DFT results

[r2SCAN] Ba3Ni4Ga2 [No. 12]: N(EF) = 0.64 per eV per atom
[r2SCAN] HfRhCuSn [No. 216]: N(EF) = 0.24 per eV per atom
[r2SCAN] Sr2YSnO6 [P21/c]: N(EF) = 0.54 per eV per atom
[r2SCAN] Ba3YZn4 [No. 123]: N(EF) = 0.62 per eV per atom
[r2SCAN] La3NiPd2 [No. 11]: N(EF) = 0.75 per eV per atom
[r2SCAN] Dy3Rh4Ge13 [No. 223]: N(EF) = 0.27 per eV per atom
[r2SCAN] MgAg2In [No. 225]: N(EF) = 0.20 per eV per atom
[r2SCAN] La2Ni4CuGa3 [P-4m2]: N(EF) = 0.68 per eV per atom
[r2SCAN] Ca2Pt4GaAl3 [P-4m2]: N(EF) = 0.52 per eV per atom
[r2SCAN] CaLaIr4Si4 [No. 123]: N(EF) = 0.31 per eV per atom
[r2SCAN] Sc2TiTaN4 [No. 10]: N(EF) = 0.34 per eV per atom
[r2SCAN] Mg3ZrPd12 [P4/mmm]: N(EF) = 0.81 per eV per atom
[r2SCAN] Tb2Mg [No. 139]: N(EF) = 0.95 per eV per atom
[r2SCAN] Sr2Cu5Zn5 [No. 47]: N(EF) = 0.39 per eV per atom
[r2SCAN] Nb5VRu2 [No. 139]: N(EF) = 0.53 per eV per atom
[r2SCAN] YPt2Al9 [I41/amd]: N(EF) = 0.37 per eV per atom
[r2SCAN] CoRhCuGe [No. 216]: N(EF) = 0.32 per eV per atom
[r2SCAN] LaMgNiSi2 [No. 119]: N(EF) = 0.30 per eV per atom
[r2SCAN] Hf2Ti4Ga3N3 [No. 15]: N(EF) = 0.37 per eV per atom
[r2SCAN] Tm5Ni2In4 [No. 55]: N(EF) = 0.55 per eV per atom
[r2SCAN] Sc6MgPt5 [No. 71]: N(EF) = 0.65 per eV per atom
[r2SCAN] Ti2Ni2Ag [P4/mbm]: N(EF) = 0.83 per eV per atom
[r2SCAN] NiPt3Zn [No. 12]: N(EF) = 0.69 per eV per atom
[r2SCAN] Rh2Cu3Zn3 [No. 47]: N(EF) = 0.26 per eV per atom
[r2SCAN] ordered W0.75Mo0.25 [No. 8]: N(EF) = 0.39 per eV per atom
[r2SCAN] Au4In2AlSn3 [P3m1]: N(EF) = 0.32 per eV per atom
[r2SCAN] Y2Co12P7 [No. 174]: N(EF) = 0.33 per eV per atom
[r2SCAN] LaAuCd2 [Cmcm]: N(EF) = 0.51 per eV per atom
[r2SCAN] AuSc6Se5 [No. 12]: N(EF) = 0.33 per eV per atom
[r2SCAN] La2Fe4Sb5 [No. 8]: N(EF) = 0.45 per eV per atom
[r2SCAN] Ca2EuIrO6 [No. 148]: N(EF) = 0.35 per eV per atom
[r2SCAN] Sc2RhPd [P4/mmm]: N(EF) = 0.52 per eV per atom